DFT results

Experiment gives Fe2MnAl (L2_1, Fm-3m) a saturation moment per atom of 0.395 μB. We ran r2SCAN + spin-orbit coupling on tetragonal Fe2MnAl in P4/mmm and found that its magnetization due to electron spin is 1.86 T.
We ran r²SCAN on LiLaGe in P-62m and found that its La 5d electron count per atom (filled states) is 2.1, its centroid of the occupied La 5d PDOS (E_F = 0) is -1.70 eV, its La 4f electron count per atom (filled states) is 0.2, its centroid of the occupied La 4f PDOS (E_F = 0) is -0.95 eV, its Ge 4s electron count per atom (filled states) is 1.4 and its centroid of the occupied Ge 4s PDOS (E_F = 0) is -7.49 eV.
We ran r²SCAN on LaRuPO in P4/nmm and found that its shortest Ru–P distance is 2.32 Å and its shortest La–O distance is 2.37 Å.
When Nb5Ru6Cu in Immm is calculated with r²SCAN, the (ρλ)_max (worst transport axis) is 24.3 ×10⁻¹⁶ Ω m².